r2SCAN meta-GGA gives a neutral vacancy on the Si sublattice (VSi) in tristrontium silicate [P4/ncc] (under silicon-rich conditions) a change in net magnetic moment of 0.0 μB.
r2SCAN+U gives a neutral vacancy on the vanadium sublattice (v_V) in VSiF₆ [R3̄] (under vanadium-rich conditions) a change in net magnetic moment of -5 μB.
r2SCAN meta-GGA predicts that a neutral vacancy on the Ca sublattice (VCa) in CaFe2O4-type calcium gallate (under calcium-rich conditions) has a change in net magnetic moment of 0.0 μB.
r2SCAN+U predicts that a neutral V vacancy in SrV4O10 [P-1] (site 2i at 0.46 0.38 0.34, V-rich) has a change in net magnetic moment of -5 μB.
r2SCAN+U predicts that a neutral O vacancy in Ba2YFe3O8 [P4/mmm] (site 2h at 0.5 0.5 0.32, O-rich) has a change in net magnetic moment of 0.0 μB.